indium tantalate (#30) | r2SCAN | electron Fröhlich coupling constant 2.59 | e⁻ polaron binding energy 200 meV | electron polaron effective mass 2.1 m_0 | Frohlich coupling strength for holes 3.52 | polaron binding energy Ep (holes) 275 meV | hole polaron effective mass 5.9 m_0
Zr2Mo3Co (#194) | r2SCAN | net magnetic moment μ 0.00 Bohr magnetons per atom
C7H7NO6Zn (#15) | r²SCAN+rVV10 | B/G 1.99 | longitudinal sound velocity 5.14 km s⁻¹ | shear wave velocity 2.82 km s⁻¹ | Debye velocity 3.15 km s⁻¹ | θD 449 K | minimum lattice thermal conductivity κ_min 1.4 W/mK
HfAg4Zn5 (#123) | r2SCAN | cell parameter a 3.095 Å | unit-cell parameter c 16.64 Å | D_calc 9.760 g/cm³ | mean NN distance 2.734 Å | smallest interatomic separation 2.717 Å
Ba3SrIr2O9 (C2/c) | r2SCAN | formation enthalpy -2.14 eV per atom
narsarsukite (Na2TiSi4O11) | r²SCAN+SOC | spin splitting ΔEVB 0.00 meV | linear spin-splitting coefficient for holes 0.00 eV Å | magnitude of the conduction-band spin splitting 0.00 meV | conduction band spin splitting parameter αc 0.00 eV Å
TlAcS2 (#166) | r²SCAN+rVV10 | ΔE(VB1–VB2) 1.00 eV
NiCr2ZrO6 (#73) | r²SCAN+U | average volume per atom 10.8 Å3/atom
BaHoAuTe3 (#63) | r²SCAN+rVV10 shifted to the HSE06 gap (remark: 4f levels left out) | computed absorption threshold measured from the band-gap energy 0.71 eV | lowest photon energy with direct absorption coefficient α_dir ≥ 10 μm⁻¹ 2.81 eV | direct contribution to the absorption coefficient at 589 nm 3.7 per μm | photovoltaic efficiency limit of a 0.5 μm film from direct optical transitions 18.5 %
Sr2Pd4GeBi3 (#115), neutral V(Sr), 30-atom cell, chemical potentials of the pure elements | r2SCAN | formation energy 3.47 eV
scheelite-type samarium arsenate | r2SCAN | occupation n_2p per O atom 4.9 | normalized first moment of the occupied O 2p projected density of states about the VBM -2.17 eV
CuHg2AlSe4 (#82), V(Se), at the allowed chemical potentials that minimize its formation energy | r²SCAN+rVV10 with HSE06 band edges (remark: further charges may be stable) | defect formation enthalpy with the Fermi energy at midgap 1.42 eV
Cs3W2Cl9 (#194), at 300 kelvin | r²SCAN+U+rVV10 | lattice thermal conductivity κL in the a direction 0.60 W/mK | b-axis lattice thermal conductivity 0.60 W/mK | phonon thermal conductivity parallel to c 0.55 W/mK
orthorhombic HfSi(001)/B1 LiH(100) | r²SCAN+rVV10 (remark: this method failed a lab check: work of separation) | work per unit area to separate the interface into two free surfaces 0.940 J/m²
Ni2NbAl (Fm-3m), (100) surface, ending in half a plane of Ni over NbAl | r2SCAN | E_vac − EF 4.53 eV
NaUICl4 (#12) | r²SCAN+U | normalized first moment of the occupied Cl 3p projected density of states about the VBM -2.38 eV
Ba2CaLaSe4 (#10) | r²SCAN+rVV10 | density of states at the Fermi energy 0.27 per eV per atom
Y3NbAl8 (#160) | r2SCAN | unscreened free-carrier plasma energy ħω_p 2.33 eV | lowest principal unscreened plasma frequency 1.91 eV | ħω of the lowest plasmon 15.22 eV | solar-weighted absorptance of an optically thick sample 42 % | luminous transmittance T_lum for a 10 nm thin film 16 % | width of the energy range where the principal components of Re ε differ in sign 0.00 eV
CsZnScF6 (Imma) | r2SCAN | electron effective mass along b 2.1 m_0 | electron mass parallel to the c-axis 6.9 m_0 | a-axis electron effective mass 7.2 m_0
Ba2MgMoO6 (#225), hole carriers | HSE06+SOC | max. power factor/τ (T = 300 K) 37 ×10¹⁰ W/(m K² s) | max. power factor/τ (T = 600 K) 65 ×10¹⁰ W/(m K² s) | max. power factor/τ (T = 900 K) 77 ×10¹⁰ W/(m K² s)
In7AlAs8 (#216), V(As), 16e site (0.88, 0.88, 0.88) | HSE06 (remark: further charges may be stable) | (+/3+) level relative to the valence band maximum 0.03 eV | (+/3+) level's depth below the conduction band minimum 0.67 eV | (0/+) level relative to the valence band maximum 0.69 eV | (0/+) level's depth below the conduction band minimum 0.00 eV
Ag2MgSnS4 (#82) | r2SCAN | bandgap temperature coefficient dE_g/dT at 300 K -0.31 meV/K | zero-point renormalization of the band gap -103 meV | band gap renormalization at 300 K -150 meV | temperature-induced bandgap shift from 0 K to 300 K -47 meV | ⟨ε∞⟩ 5.90
Sc6InAl5 (Immm) | r2SCAN | CIELAB lightness L* 82 | colour parameter a* -1 | b* value 5 | chroma in the CIE L*a*b* colour space 5
RuCoGaGe (F-43m), (110) surface, 8.3 Å film | AM05 (remark: doubtful: it includes the strain energy of another functional's geometry) | specific surface energy 1.46 J/m²
Sr6As3N (#14) | r²SCAN+rVV10 shifted to the HSE06 gap | computed absorption threshold measured from the band-gap energy 0.14 eV | lowest photon energy with direct absorption coefficient α_dir ≥ 10 μm⁻¹ 2.29 eV | direct contribution to the absorption coefficient at 589 nm 4.6 per μm | photovoltaic efficiency limit of a 0.5 μm film from direct optical transitions 28.7 %
CoPt2O6 (#162), at 600 kelvin | r²SCAN+U | 3rd-order/2nd-order force ratio in percent for thermal displacements with classical statistics 18 | percent 4-phonon contribution to τ⁻¹ of heat-carrying phonons 11 | percentage contribution of tunneling to thermal conductivity 3
TiCoGe (#194), fixed MnCoGe cell | HSE06 (remark: doubtful) | lowest optical phonon frequency at Γ (imaginary shown as negative) -138.3 1/cm
Sr2ZnN2 (#139) | r2SCAN (remark: without LO-TO splitting) | highest phonon wavenumber at q = 0 (without LO–TO splitting) 670 1/cm
CaZnPtGe2 (#119) | PBEsol | ρ(300 K) 30.7 micro-ohm cm
BaCuGaF6 (#5) | r2SCAN | electron density-of-states effective mass 0.66 m_0 | NC (300 K) 1.4e+19 cm⁻³ | energy separation to the next conduction band 2.53 eV | effective mass (holes) 16 m_0 | density-of-states mass md* for holes 15 m_0 | NV (300 K) 1.5e+21 cm⁻³
Al2VBr8 (#15) | r²SCAN+U+rVV10 | average volume per atom 29.9 Å3/atom
ZnInON (#26) | r2SCAN | energy above the hull (EAH) 58 meV atom⁻¹ | cohesion energy 3.68 eV per atom | D_calc 6.31 g/cm³